{"formula": "Al3RuNi2Y3", "sg": "P-62m", "xc": "r²SCAN", "incompressibility [GPa]": 101}
{"formula": "InGeAs", "sg": "Imm2", "xc": "r2SCAN+rVV10", "incompressibility [GPa]": 61}
{"formula": "RbBaI3", "sg": "R-3", "xc": "r²SCAN", "incompressibility [GPa]": 10}
{"formula": "GaCrCo2", "sg": "Fm-3m", "xc": "r²SCAN", "incompressibility [GPa]": 217}
{"formula": "Hf4C2AsTe", "sg": "P-6m2", "xc": "r²SCAN", "incompressibility [GPa]": 165}
{"formula": "InAuPt2Mg2La3", "sg": "Amm2", "xc": "r²SCAN", "incompressibility [GPa]": 77}
{"formula": "Sn12Ni4Ca", "sg": "Im-3", "xc": "r²SCAN", "incompressibility [GPa]": 76}
{"formula": "MgYPt2Si2", "sg": "P-3m1", "xc": "PET-OMat-S (machine-learned potential)", "incompressibility [GPa]": 118}
{"formula": "Hg2RbO2", "sg": "P-1", "xc": "r²SCAN", "incompressibility [GPa]": 22}
{"formula": "Zr10WSb5", "sg": "I422", "xc": "r²SCAN", "incompressibility [GPa]": 118}
{"formula": "LaSbS3", "sg": "P212121", "xc": "r²SCAN", "incompressibility [GPa]": 39}
{"formula": "Co2CrV5Mo4", "sg": "C2/m", "xc": "PET-OMat-S (machine-learned potential)", "incompressibility [GPa]": 205}
{"formula": "Sc6As5S", "sg": "C2/m", "xc": "r²SCAN", "incompressibility [GPa]": 94}
{"formula": "Tl3RbSi2Se6", "sg": "P1", "xc": "PBEsol", "incompressibility [GPa]": 16}
{"formula": "Mg2NiIr", "sg": "Fm-3m", "xc": "r²SCAN", "incompressibility [GPa]": 128}
{"formula": "Ni5MgSc4", "sg": "P4/mmm", "xc": "r²SCAN", "incompressibility [GPa]": 110}
{"formula": "Sn6Fe6Lu", "sg": "P6/mmm", "xc": "r²SCAN", "incompressibility [GPa]": 105}
{"formula": "Sn2CuPd5", "sg": "Pbam", "xc": "r²SCAN", "incompressibility [GPa]": 160}
{"formula": "ordered Hf0.5Zr1.5Ni", "sg": "Fmm2", "xc": "r²SCAN", "incompressibility [GPa]": 128}
{"formula": "Ca5Cu2Ga", "sg": "I4/mcm", "xc": "r²SCAN", "incompressibility [GPa]": 34}
{"formula": "MgGaTe3", "sg": "P21/m", "xc": "r2SCAN+rVV10", "incompressibility [GPa]": 29}
{"formula": "Sn2Mg5Se3I8", "sg": "P-3m1", "xc": "r2SCAN+rVV10", "incompressibility [GPa]": 23}
{"formula": "ordered Sr0.75Ca0.25S", "sg": "Cmmm", "xc": "r²SCAN", "incompressibility [GPa]": 54}
{"formula": "MgSb4Se7", "sg": "C2/m", "xc": "r2SCAN+rVV10", "incompressibility [GPa]": 32}
{"formula": "TaYGe", "sg": "P4/nmm", "xc": "PBEsol", "incompressibility [GPa]": 116}
{"formula": "MnTi4", "sg": "I4/m", "xc": "r²SCAN", "incompressibility [GPa]": 131}
{"formula": "Cs5BaMg6Mn6Bi12", "sg": "Pmmm", "xc": "r²SCAN", "incompressibility [GPa]": 23}
{"formula": "CoAuZn5", "sg": "P4/mmm", "xc": "r²SCAN", "incompressibility [GPa]": 107}
{"formula": "V2Ti6MgLi3N12", "sg": "P-1", "xc": "r²SCAN", "incompressibility [GPa]": 216}
{"formula": "Ta2Hf2CN3", "sg": "Pmmm", "xc": "PET-MAD-S 1.6 (machine-learned potential)", "incompressibility [GPa]": 245}
{"formula": "Cd6Te5S", "sg": "I222", "xc": "r²SCAN", "incompressibility [GPa]": 48}
{"formula": "WC-type HfS", "sg": "P-6m2", "xc": "r²SCAN", "incompressibility [GPa]": 160}